First-principles data

| Formula | Symmetry | System | measured | Theory | E$_{f}$ [eV per atom] |
|---|---|---|---|---|---|
| Ta$_{2}$NbO$_{8}$ | Cmm2 | - | - | r2SCAN | -2.77 |
| Ti$_{2}$CuGe | P4/mmm | - | - | HSE06 | -0.38 |
| Cs2RbK3I6 | C2/m, No. 12 | - | - | r2SCAN+rVV10 | -1.71 |
| AgCd2GaS4 | Pm | - | - | MS-PBEl | -0.44 |
| K$_{2}$FeCl$_{4}$ | P2$_{1}$ | - | - | r2SCAN+U+rVV10 | -1.79 |
| CaAl$_{2}$SiO$_{6}$ | Cc | - | CaAl2SiO6 (pyroxene, C2/c): formation enthalpy = -3293.2 kJ/mol (298 K) | r2SCAN | -3.25 |
| Ba3Sn2Sb4 | C2/c | - | - | r2SCAN+rVV10 | -0.86 |
| IrSF | P3m1 | - | - | vdW-DF-C09 | -0.95 |
| Zr$_{3}$Au$_{2}$Al | P4/mmm | - | - | r2SCAN | -0.53 |
| Sn2SSeTe2 | No. 156 | - | - | rVV10 | -0.18 |
| Ca$_{6}$IrAu | P$\bar{3}$1c | - | - | r2SCAN | -0.37 |
| CaV$_{0.125}$Zr$_{0.875}$O$_{3}$ | Pnma | randomly mixed alloy | - | r2SCAN+U | -3.58 |
| Ba2InZrSe5 | Cmc21 | - | - | r2SCAN+rVV10 | -1.70 |
| VCuAl$_{2}$ | P4/mmm | - | - | PET-MAD-S 1.6 (machine-learned potential) | -0.27 |
| Mn2IBr3 | P-3m1 | - | - | r2SCAN+U+rVV10 | -1.15 |
| Nb$_{3}$W | Pm$\bar{3}$n | - | - | PET-OMat-S (machine-learned potential) | 0.04 |